| crystal | space group | theory | result |
|---|---|---|---|
| K4Sb3 | Cmcm | DFT-PBE | cell volume (Z = 4) 1162 Å³ |
| Ta5Co | P2/m | r2SCAN+rVV10 | conventional cell volume 100.0 Å³; number of atoms in the cell 6 |
| SrH2CaO2BrCl | Cm | DFT (r2SCAN) | cell volume V (16 atoms) 295.8 Å³ |
| perovskite-type SmRh3B | - | DFT (r2SCAN) | unit cell volume 74.45 Å³; number of formula units Z 1 |
| La3Mg7In4 | Immm | r2SCAN+rVV10 | unit cell volume 735.0 Å³; number of atoms in the cell 28; volume per atom 26.25 Å³ |
| Lu3Ru2Ge3 | Cmcm | DFT (r2SCAN) | cell volume (Z = 4) 606.1 Å³ |
| CuFePt2F12 | P-1 | DFT-PBE | unit cell volume (16 atoms) 220.9 Å³ |
| Ta6CN2 | P312 | BEEF-vdW | volume of the conventional unit cell 122.6 Å³; number of atoms in the cell 9; volume per atom 13.63 Å³ |
| NiAg4Cu2 | I4/mmm | hybrid DFT (HSE06) | unit cell volume (Z = 2) 227.2 Å³ |
| LiSrB9O15 | R3c | DFT (r2SCAN) | unit cell volume (hexagonal axes) 1721 Å³; number of atoms in the cell 156 |
| Cd2HgZnTe4 | R3m | PET-MAD-S 1.6 (machine-learned potential) | conventional cell volume (hexagonal axes, 24 atoms) 805.3 Å³ |
| LaIr3Pt2 | P6/mmm | TM | unit cell volume (6 atoms) 106.8 Å³ |
| La3Pd | Pnma | SevenNet-l3i5 (machine-learned potential) | unit cell volume 513.9 Å³; number of atoms in the cell 16 |
| SiGe | Cm | Tersoff (force field) | unit-cell volume (12 atoms) 255.3 Å³ |
| Y3ScSi6N8O6 | Cm | MACE-MPA-0 (machine-learned potential) | volume of the unit cell (Z = 2) 567.3 Å³ |
| K2Ba2AsP | P-4m2 | r2SCAN+D3(BJ) | cell volume (6 atoms) 226.0 Å³ |
| Ho2Nb3Si4 | P2_1/c | DFT (r2SCAN) | volume of the conventional unit cell 320.9 Å³; number of formula units Z 2 |
| AlCu | R-3m | AM05 | unit cell volume (hexagonal axes) 79.47 Å³; number of atoms in the cell 6; volume per atom 13.25 Å³ |
| Ti4NbWAl6 | C2/m | DFT-PBEsol | unit cell volume (Z = 2) 375.7 Å³; volume per atom 15.66 Å³ |
| V2MoFe | Fm-3m | DFT-PBEsol | unit cell volume 201.9 Å³; number of atoms in the cell 16; volume per atom 12.62 Å³ |
| Sr2MgSe3 | P-3m1 | PET-OMat-S (machine-learned potential) | unit cell volume (Z = 1) 165.5 Å³ |
| zinc telluride | P6_422 | PBE+D3(BJ) | volume of the unit cell (Z = 3) 152.4 Å³ |
| MoGeB | Cmcm | r2SCAN+rVV10 | unit cell volume 141.4 Å³; number of formula units Z 4; volume per atom 11.78 Å³ |
| Cd2SeTe | P3m1 | RPBE+D3+SOC | cell volume 130.0 Å³; number of formula units Z 1 |